Calculated properties

r2SCAN run on hexagonal Zr3Ti2Ga3 (0001) (P6_3/mcm, no. 193) finished: E_surf = 1.83 J m⁻²
r²SCAN+rVV10 run on tetragonal CdIn2SnAs4 (110) (I-4, no. 82) finished: E_surf = 0.72 J m⁻²
r2SCAN run on YPdAl (Pnma), (100) surface, ending in Y over Al finished: E_surf = 1.46 J m⁻²
PBEsol+D3 run on trigonal MgHgBeS3 (11-20) (P3m1, no. 156), 7.7 Å film (remark: doubtful: it includes the strain energy of another functional's geometry) finished: E_surf = 0.47 J m⁻²
r²SCAN+rVV10 run on monoclinic AgBi3S5 (001) (C2/m, no. 12) finished: E_surf = 0.52 J m⁻²
r²SCAN+rVV10 run on monoclinic Bi3Se2S2 (20-1) (C2/m, no. 12), outermost layer BiSe, subsurface S finished: E_surf = 0.29 J m⁻²
r2SCAN run on hexagonal RhB (10-10), outermost layer Rh, subsurface 2 B finished: E_surf = 2.57 J m⁻²
LDA run on orthorhombic TiV2Si6 (001) (C222, no. 21), 19.1 Å film (remark: doubtful: it includes the strain energy of another functional's geometry) finished: E_surf = 2.54 J m⁻²